Calculated properties

the Ti-Co-Pt compound Ti3CoPt2 (space group P4/mmm) was studied in r2SCAN, where its E_above_hull equals 55 meV atom⁻¹, its atomization energy per atom equals 5.77 eV atom⁻¹, its density of states at the Fermi level equals 0.84 per eV per atom, its γ_bare equals 11.82 mJ/(mol K²), its crystal density equals 11.13 g/cm3 and its formation energy with SOC equals -0.744 eV atom⁻¹.
HfV2S3Se3 (space group P3m1) (in the HfSn2S3Se3 lattice) was studied in PBEsol+DMFT, where its Sommerfeld constant equals 118.98 mJ/(mol K²).
Within r²SCAN+rVV10, TaSeS (space group P3m1) is found to have an E_above_hull of 33 meV atom⁻¹, an atomization energy per atom of 5.75 eV atom⁻¹, a density of states at the Fermi level of 0.52 per eV per atom, a γ_bare of 3.69 mJ/(mol K²), a crystal density of 7.79 g/cm3 and a formation energy with SOC of -1.040 eV atom⁻¹.
Within r2SCAN, Y2Rh3IrP4 (space group P-4m2) is found to have an E_above_hull of 74 meV atom⁻¹, an atomization energy per atom of 5.68 eV atom⁻¹, a density of states at the Fermi level of 0.38 per eV per atom, a γ_bare of 9.0 mJ/(mol K²), a crystal density of 8.39 g/cm3 and a formation energy with SOC of -1.153 eV atom⁻¹.
Y6SnGe2Se3 (space group C2/m) was studied in r²SCAN+rVV10, where its E_above_hull equals 46 meV atom⁻¹, its atomization energy per atom equals 5.39 eV atom⁻¹, its density of states at the Fermi level equals 0.17 per eV per atom, its γ_bare equals 4.7 mJ/(mol K²), its crystal density equals 5.60 g/cm3 and its formation energy with SOC equals -1.579 eV atom⁻¹.
the Mg-Ni-In compound Mg2NiIn8 (space group P4/mmm) was studied in r2SCAN, where its E_above_hull equals 35 meV atom⁻¹, its atomization energy per atom equals 2.56 eV atom⁻¹, its density of states at the Fermi level equals 0.41 per eV per atom, its γ_bare equals 10.6 mJ/(mol K²) and its crystal density equals 6.79 g/cm3.
Within PBEsol+DMFT, La3CoGa5 (space group P-62m) is found to have a Sommerfeld constant of 13.446 mJ/(mol K²).
Within r2SCAN, Cu9In4 with Al on 6 of 16 In sites (remark: it fails the test of stability) is found to have a volumetric change from elements to compound of -7.67 %, an enthalpy of formation of -0.1003 eV/atom and an E_hull (compound itself excluded from the hull) of 0.011 eV/atom.
CsIr(PO4)2 (space group R-3) was studied in r2SCAN, where its E_above_hull equals 22 meV atom⁻¹, its atomization energy per atom equals 5.00 eV atom⁻¹, its density of states at the Fermi level equals 0.19 per eV per atom, its γ_bare equals 5.4 mJ/(mol K²), its crystal density equals 4.62 g/cm3 and its formation energy with SOC equals -1.909 eV atom⁻¹.
Within r2SCAN, the Y-Cu-Al compound Y3Cu9Al2 (space group Immm) is found to have an E_above_hull of 42 meV atom⁻¹, an atomization energy per atom of 4.18 eV atom⁻¹, a density of states at the Fermi level of 0.47 per eV per atom, a γ_bare of 15.5 mJ/(mol K²) and a crystal density of 6.64 g/cm3.
Within r2SCAN, ScRhP (scandium rhodium phosphide) (space group P21/m) is found to have an E_above_hull of 8 meV atom⁻¹, an atomization energy per atom of 5.67 eV atom⁻¹, a density of states at the Fermi level of 0.54 per eV per atom, a γ_bare of 3.78 mJ/(mol K²) and a crystal density of 6.55 g/cm3.
Within r2SCAN, melt-quenched amorphous Fe79B14W7 (remark: a learned potential made the glass) is found to have a phonon entropy Sph (T = 300 K) of 3.21 k_B per atom and a ZPE of 44.6 meV atom⁻¹.
Within r2SCAN, Co2MnGe (cobalt manganese germanide) (space group Fm-3m) is found to have an E_above_hull of 0.0 meV atom⁻¹, an atomization energy per atom of 4.41 eV atom⁻¹, a density of states at the Fermi level of 0.31 per eV per atom, a γ_bare of 2.92 mJ/(mol K²) and a crystal density of 8.87 g/cm3.
NiTi2O2(PO4)2 (space group P21/c) was studied in r²SCAN+U, where its heat capacity at constant volume (50 K) equals 24 J/(mol K), its heat capacity at constant volume (100 K) equals 88 J/(mol K), its heat capacity at constant volume (200 K) equals 188 J/(mol K), its heat capacity at constant volume (298 K) equals 248 J/(mol K), its heat capacity at constant volume (600 K) equals 326 J/(mol K) and its heat capacity at constant volume (1000 K) equals 354 J/(mol K).
HoCo12B6 (holmium cobalt boride) (space group R-3m) was studied in r2SCAN, where its E_above_hull equals 26 meV atom⁻¹, its density of states at the Fermi level equals 0.59 per eV per atom, its γ_bare equals 26.2 mJ/(mol K²), its crystal density equals 8.43 g/cm3 and its net non-4f magnetic moment equals 9.56 μB per formula unit.
Within PBEsol+DMFT, TaNb4CN4 (space group I4mm) is found to have a Sommerfeld constant of 10.04 mJ/(mol K²).
Within r2SCAN, the Hf-Pt-Cu compound HfPt6Cu (space group P4/mmm) is found to have an E_above_hull of 0.0 meV atom⁻¹, an atomization energy per atom of 6.20 eV atom⁻¹, a density of states at the Fermi level of 0.88 per eV per atom, a γ_bare of 16.64 mJ/(mol K²), a crystal density of 19.22 g/cm3 and a formation energy with SOC of -0.630 eV atom⁻¹.
Within r2SCAN, the Mg-Zn-Al compound Mg5Zn12Al2 (space group C2/m) is found to have an E_above_hull of 108 meV atom⁻¹, an atomization energy per atom of 1.78 eV atom⁻¹, a density of states at the Fermi level of 0.29 per eV per atom, a γ_bare of 13.1 mJ/(mol K²) and a crystal density of 5.02 g/cm3.
Within r2SCAN, CaSnTeO6 (space group P312) is found to have a heat capacity at constant volume (50 K) of 22.5 J/(mol K), a heat capacity at constant volume (100 K) of 63.0 J/(mol K), a heat capacity at constant volume (200 K) of 126.9 J/(mol K), a heat capacity at constant volume (298 K) of 164.7 J/(mol K), a heat capacity at constant volume (600 K) of 206.1 J/(mol K) and a heat capacity at constant volume (1000 K) of 217.8 J/(mol K).
Within r²SCAN+rVV10, amorphous Ge28Ga19Se53 (remark: a learned potential made the glass) is found to have a phonon entropy Sph (T = 300 K) of 4.69 k_B per atom and a ZPE of 27.2 meV atom⁻¹.
Ca3Ga4Ge2 (calcium gallium germanide) (space group P-62m) was studied in r2SCAN, where its E_above_hull equals 76 meV atom⁻¹, its atomization energy per atom equals 3.36 eV atom⁻¹, its density of states at the Fermi level equals 0.36 per eV per atom, its γ_bare equals 7.56 mJ/(mol K²) and its crystal density equals 4.73 g/cm3.
Within PBEsol+DMFT, the Co-Cu-Al compound CoCu2Al2 (space group I4mm) is found to have a Sommerfeld constant of 5.635 mJ/(mol K²).
Within r2SCAN, Ag9Au4Zn11 (space group Cmmm) is found to have an E_above_hull of 33 meV atom⁻¹, an atomization energy per atom of 2.41 eV atom⁻¹, a density of states at the Fermi level of 0.24 per eV per atom, a γ_bare of 13.4 mJ/(mol K²), a crystal density of 10.75 g/cm3 and a formation energy with SOC of -0.091 eV atom⁻¹.
Within PBEsol+DMFT, the (100) surface of TaCo2Al5 (space group I4/mmm) (7.8 Å film) is found to have a Sommerfeld constant of 19.200 mJ/(mol K²).